Calculated properties

AgNO2 (space group Imm2), free-standing 2D crystal, thickness of 2 layers by r2SCAN+D3(BJ) => cleaving energy 0.55 J/m²
Rb4(N3)3I (space group I4/mmm) by r2SCAN+rVV10 => V/N 21.9 A^3/atom